DFT results

tetragonal PdNiSrAs2 (space group I4/mmm); r2SCAN meta-GGA; absorption of a small sphere in water (400 to 700 nm) 22 μm²/μm³; absorption of a small sphere in water (700 to 1350 nm) 7.4 μm²/μm³
V4GeC2Sb (space group P-6m2); r2SCAN meta-GGA; absorption of a small sphere in water (400 to 700 nm) 16 μm²/μm³; absorption of a small sphere in water (700 to 1350 nm) 4.7 μm²/μm³
BaPd2Ga5 (space group Immm); r2SCAN meta-GGA; absorption of a small sphere in water (400 to 700 nm) 19 μm²/μm³; absorption of a small sphere in water (700 to 1350 nm) 3.9 μm²/μm³
rhombohedral CdCaTl4O8 (space group R3m); r2SCAN meta-GGA; absorption of a small sphere in water (400 to 700 nm) 10 μm²/μm³; absorption of a small sphere in water (700 to 1350 nm) 3.0 μm²/μm³
tetragonal SnHgAs2 (space group I-42d); r²SCAN+rVV10; absorption of a small sphere in water (400 to 700 nm) 11 μm²/μm³; absorption of a small sphere in water (700 to 1350 nm) 3.5 μm²/μm³
tetragonal AlIr2NbLa (space group I-4m2); r2SCAN meta-GGA; absorption of a small sphere in water (400 to 700 nm) 13 μm²/μm³; absorption of a small sphere in water (700 to 1350 nm) 5.9 μm²/μm³
monoclinic Nb6Ta2Zr (space group C2/m); r2SCAN meta-GGA; absorption of a small sphere in water (400 to 700 nm) 15 μm²/μm³; absorption of a small sphere in water (700 to 1350 nm) 3.6 μm²/μm³
Y2Cu4Ga3Si (space group P-4m2); r2SCAN meta-GGA; absorption of a small sphere in water (400 to 700 nm) 21 μm²/μm³; absorption of a small sphere in water (700 to 1350 nm) 6.0 μm²/μm³
rhombohedral NbTa2In2S6 (space group R32); r2SCAN meta-GGA; absorption of a small sphere in water (400 to 700 nm) 9.1 μm²/μm³; absorption of a small sphere in water (700 to 1350 nm) 1.9 μm²/μm³
tetragonal Mn2LuGe2 (space group I4/mmm); r2SCAN meta-GGA; absorption of a small sphere in water (400 to 700 nm) 14 μm²/μm³; absorption of a small sphere in water (700 to 1350 nm) 5.7 μm²/μm³
monoclinic ZnAu6Cu2 (space group C2/m); r2SCAN meta-GGA; absorption of a small sphere in water (400 to 700 nm) 29 μm²/μm³; absorption of a small sphere in water (700 to 1350 nm) 1.3 μm²/μm³
orthorhombic Au3Ho (space group Pmmn); r2SCAN meta-GGA; absorption of a small sphere in water (400 to 700 nm) 25 μm²/μm³; absorption of a small sphere in water (700 to 1350 nm) 4.8 μm²/μm³
orthorhombic Ga4Ni3Ca2 (space group Fmmm); r2SCAN meta-GGA; absorption of a small sphere in water (400 to 700 nm) 19 μm²/μm³; absorption of a small sphere in water (700 to 1350 nm) 4.0 μm²/μm³
Ca10Sn6F (space group I-42m); r2SCAN meta-GGA; absorption of a small sphere in water (400 to 700 nm) 16 μm²/μm³; absorption of a small sphere in water (700 to 1350 nm) 2.3 μm²/μm³
tetragonal AuPd3Ba2Sb4 (space group P-4m2); r²SCAN+rVV10; absorption of a small sphere in water (400 to 700 nm) 24 μm²/μm³; absorption of a small sphere in water (700 to 1350 nm) 8.6 μm²/μm³
tetragonal In2Cu2La (space group I4/mmm); r2SCAN meta-GGA; absorption of a small sphere in water (400 to 700 nm) 20 μm²/μm³; absorption of a small sphere in water (700 to 1350 nm) 7.0 μm²/μm³